| Formula | Space group | Case | Method | Remark | Result |
|---|---|---|---|---|---|
| ReEuBa2O6(100) slab | Fm-3m | top layer half a plane of Ba, then O | r2SCAN | - | outer atoms move out from slab middle (Ba) -0.48 Å |
| YSiO2N | Cmcm | - | r2SCAN | - | distance to the next valence band 0.22 eV |
| VP2O7 | C2/c | - | r²SCAN+U | without LO-TO splitting | top optical phonon 1331 cm⁻¹ |
| Pb2Li6O7 | P-1 | - | r2SCAN | - | energy of formation -1.7 eV per atom |
| CoFeB | Fmmm | - | r2SCAN | - | states at the Fermi level 0.51 per eV per atom |
| AgCsSe4 | P212121 | - | r²SCAN+rVV10 | - | hole mass (along a) 1.4 m_e; hole mass (along c) 2.4 m_e; hole mass (along b) 8.9 m_e |
| yttrium oxide nitrate hydroxide | P21 | - | r2SCAN | - | mean longitudinal polar phonon 57 meV |
| SbAsSe3 | Pnma | Se-on-Sb antisite defect, growth conditions most conducive to defect formation | r²SCAN+rVV10 with HSE06 band edges | - | formation energy with Fermi level at valence band top (charge +1) 0.48 eV; formation energy with Fermi level at valence band top (charge 0) 1.03 eV; formation energy with Fermi level at valence band top (charge -1) 1.31 eV |
| TiBa2OF6 | Cc | - | r2SCAN | - | field gradient Vzz (Ti) -7.43 ×10²¹ V/m²; field gradient's asymmetry (Ti) 0.11; quadrupole coupling size (Ti) 44.4 MHz; highest NQR line (Ti) 9.50 MHz; field gradient Vzz (O) -1.26 ×10²¹ V/m²; field gradient's asymmetry (O) 0.16 |
| Co2NiPt3 | P3m1 | - | EAM (force field) | - | elastic constant C44 57.55 GPa; Poisson's ratio (Hill average) 0.377; longitudinal speed of sound in a polycrystal 4.296 km/s; transverse speed of sound in a polycrystal 1.908 km/s; elastic Debye temperature 273.5 K |
| AuPt2Si4 | R-3m | - | r2SCAN | - | states at the Fermi level 0.23 per eV per atom |
| In0.625Ga0.375As0.9375Sb0.0625/AlPSb (62.5% Sb) heterojunction, pseudomorphic on InP(110) | - | - | HSE06 + spin-orbit coupling | - | electron barrier from the first layer into the second 0.750 eV; hole barrier from the first layer into the second 0.162 eV; computed first layer's gap 0.463 eV; computed second layer's gap 1.375 eV |
| Ge43Te36S21 glass (at.%) | - | - | r2SCAN | a learned potential made the glass | static dielectric constant 21.376 |
| SnGe2Si13 | P-42m | As substituting for Ge (site 1 of 2), 1 in 4 | r2SCAN | - | lattice constant a 5.545 Å; lattice constant c 11.02 Å; mean distance from the doped site to its 4 nearest neighbours 2.431 Å; change in volume per atom -0.276 % |
| AgSbSBr2 | Cmcm | - | r²SCAN+rVV10 | - | energy above hull 28 meV/atom; cohesive energy 2.86 eV/atom; density 5.49 g/cm³; formation energy with spin-orbit coupling -0.449 eV/atom |
| SrSb2 | Pnma | - | r²SCAN+rVV10 | - | colour CIELAB (L*) 74; colour CIELAB (a*) 2; colour CIELAB (b*) -7; colour CIELAB (C*) 7 |
| MgYbCs2As2 | P-4m2 | - | r²SCAN+rVV10 | - | nearest neighbours (Mg–As) 2.83 Å; nearest neighbours (Yb–As) 2.83 Å; nearest neighbours (Cs–As) 3.78 Å |
| Co5Pt2Fe3 | P4/mmm | - | PBEsol+DMFT | - | largest lasting moment of a d shell in the paramagnet 2.358 μB; largest instantaneous moment of a d shell 2.643 μB |
| ScYCTe | P63mc | using the YScCSe cell parameters | r2SCAN | - | resistivity from phonons at 300 K (in the basal plane) 31.65 μΩ cm; resistivity from phonons at 300 K (along c) 73.23 μΩ cm; electron-phonon coupling constant λ 0.182; electrons' mean free path at 300 K 13.23 nm |
| LiSiBO4 | I-4 | - | the RPA on formation and cohesion (on r²SCAN's orbitals) | - | cohesive energy by the RPA 5.86 eV per atom; formation energy by the RPA -2.82 eV per atom |
| TaRu3B | Pm-3m | neutral Ta interstitial, 40-atom cell, from the pure elements | BLYP | doubtful: it includes the strain energy of another functional's geometry | defect formation energy 6.4 eV |
| Rh6CaP4 | P-6m2 | - | r2SCAN | - | field gradient Vzz (Ca) -1.01 ×10²¹ V/m²; field gradient's asymmetry (Ca) 0.00; quadrupole coupling size (Ca) 0.995 MHz; highest NQR line (Ca) 0.213 MHz |
| Hf0.59Si0.23Y0.18O1.296N0.409 glass | - | - | r²SCAN+rVV10 | a learned potential made the glass | density 7.35 g/cm³ |
| Mo2CaO4 | I-4m2 | - | r²SCANh | - | energy of formation -2.2 eV per atom |